First-principles data

- HfFe6Ge6 (P6/mmm): DFT-r2SCAN net moment 0.00 μB/formula unit
- monoclinic Y8Al3AsO19 (P21): DFT-r2SCAN magnetic moment per formula unit 0.00 μB